Simulation summary

Ba₂SbO₅ [Pnma] / r2SCAN / maximum ρλ over the transport axes 117 ×10⁻¹⁶ Ω m² / degree of transport spin polarisation -100 %